DFT results

Ti3Mn2Cu [P4/mmm, tetragonal] / r2SCAN / interband ε2 (3 eV): 16 / interband ε2 (5 eV): 9.5
ScPtAl4 [Cmcm] / r2SCAN / interband ε2 (0.5 eV): 57 / interband ε2 (0.75 eV): 41 / interband ε2 (1 eV): 34 / interband ε2 (1.25 eV): 34 / interband ε2 (1.5 eV): 34 / interband ε2 (2 eV): 26